Calculated properties

CuGa₂LaNi (space group P4/nmm) | DFT-r2SCAN | states at the Fermi level per eV per atom of its element (La 5d) 1.07 | states at the Fermi level per eV per atom of its element (La 4f) 0.087 | states at the Fermi level per eV per atom of its element (Ni 3d) 0.77 | states at the Fermi level per eV per atom of its element (Cu 3d) 0.14 | states at the Fermi level per eV per atom of its element (Ga 4s) 0.050 | states at the Fermi level per eV per atom of its element (Ga 4p) 0.68
AgAl₆Cu₅ (space group P2/m) | DFT-r2SCAN | permittivity at 633 nm (ε1) -14 | permittivity at 633 nm (ε2) 41